Simulation summary

Q: What does r2SCAN+U+rVV10 give for orthorhombic CuGeO3 in Pmma?
A: The AFM–PM transition temperature TN is 14 K, the magnetic transition temperature (MFA) is 46 K, the asymptotic Curie temperature is -68 K, the total magnon bandwidth W_mag is 22 meV and the maximum spin-wave velocity is 6.9 km s⁻¹.

Q: What does r2SCAN+U give for Na4FeO3 in Cc?
A: The AFM–PM transition temperature TN is 7.4 K, the magnetic transition temperature (MFA) is 37 K and the asymptotic Curie temperature is -18 K.

Task: estimate the DFT (r2SCAN) result for BaRuIrO6 in P312.
Answer: AFM–PM transition temperature TN 336 K, magnetic transition temperature (MFA) 601 K, asymptotic Curie temperature -329 K, total magnon bandwidth W_mag 281 meV, maximum spin-wave velocity 25 km s⁻¹ and lowest magnon velocity 4.4 km s⁻¹

Task: estimate the DFT (r2SCAN) result for Fe3AlC in R-3m (remark: The state that began with all its spins parallel lies 82 meV per spin above this order in r2SCAN, which is far less than in the model. So its spins don't follow the model, and none of these values can be relied on).
Answer: AFM–PM transition temperature TN 1020 K, magnetic transition temperature (MFA) 1460 K, total magnon bandwidth W_mag 538 meV, maximum spin-wave velocity 64 km s⁻¹ and lowest magnon velocity 42 km s⁻¹